First-principles data

HSE06 + spin-orbit coupling gives electron transport in SnBa₃O (Imma, no. 74) a maximum S²σ/τ at 600 K for abs(S) ≥ 100 μV/K of 10 ×10¹⁰ W/(m K² s) and a maximum S²σ/τ at 900 K for abs(S) ≥ 100 μV/K of 22 ×10¹⁰ W/(m K² s).
r²SCAN + spin-orbit coupling predicts that electron transport in pyrite-type osmium(IV) sulfide (remark: The undoped crystal's own electrons and holes change the coefficient by 10 μV/K or more up to 10¹⁹ per cm³ at 300 K, up to 10¹⁹ at 600 K and up to 10²⁰ at 900 K, and the second set's often at heavier doping and lower temperature too. Those values hang on the gap, and on giving electrons and holes the same relaxation time. r2SCAN usually makes a gap too narrow. HSE06 gives these bands a gap of 0.67 eV) has a maximum S²σ/τ at 300 K for abs(S) ≥ 100 μV/K of 1.8 ×10¹⁰ W/(m K² s).
r2SCAN gives Zn₂NiCa₂ (C2/m, no. 12) a C11 of 59.0 GPa, a C12 of 33.7 GPa, a C13 of 28.8 GPa, a C22 of 66.9 GPa, a C23 of 41.8 GPa and a C33 of 82.6 GPa.
r2SCAN predicts that Cd₃BeSeTe₃ (Cm, no. 8) (remark: without LO-TO splitting) has a highest-frequency Γ mode without LO–TO splitting of 418 cm-1.
r2SCAN gives Na₅SiP₃ (P2₁/c, no. 14) a Si–P nearest-neighbor distance of 2.26 Å and a Na–P nearest-neighbor distance of 2.84 Å.
r2SCAN predicts that Ta₂Te (C2/m, no. 12) has a tantalum 5d occupation number per atom of 4.1, an E_F-referenced center of mass of the occupied Ta 5d partial DOS of -2.44 eV, a tellurium 5s occupation number per atom of 1.7, an E_F-referenced center of mass of the occupied Te 5s partial DOS of -12.92 eV, a tellurium 5p occupation number per atom of 4.1 and an E_F-referenced center of mass of the occupied Te 5p partial DOS of -4.86 eV.
HSE06 predicts that Si₄N₅ (C2/m, no. 12) has a calculated minimum direct energy gap of 4.73 eV.
r2SCAN gives LiAm2O3 (Immm) an Am 6d partial density of states at the Fermi level per eV per Am atom of 0.070, an Am 5f partial density of states at the Fermi level per eV per Am atom of 1.71 and an O 2p partial density of states at the Fermi level per eV per O atom of 0.13.
r2SCAN gives SrBa₅O₆(010) (C2/m, no. 12) (Ba₂O₂-terminated, with BaSrO₂ beneath) a specific surface energy of 0.83 J/m2.
r2SCAN predicts that Y₄C₂SbS (P6̄m2, no. 187) has a Bader partial charge averaged over Y sites of 1.81 e, a Bader partial charge averaged over C sites of -2.30 e, a Bader partial charge averaged over Sb sites of -1.17 e and a Bader partial charge averaged over S sites of -1.47 e.
r2SCAN gives RhNi₆Mo₂ (C2/m, no. 12) a C11 of 392 GPa, a C12 of 212 GPa, a C13 of 149 GPa, a C22 of 350 GPa, a C23 of 218 GPa and a C33 of 392 GPa.
r2SCAN predicts that Pb₄GeS₅ (I4, no. 79) (-2.4% biaxial strain in the (001) plane, other dimensions held) has a lowest photon energy hν with α ≥ 10 μm⁻¹ of 1.648 eV, a 589 nm reflectivity of 45.35 %, a refractive index at 589 nm of 4.821, a 589 nm extinction coefficient of 1.184, a refractive index at 193 nm of 1.075 and a 193 nm extinction coefficient of 1.880.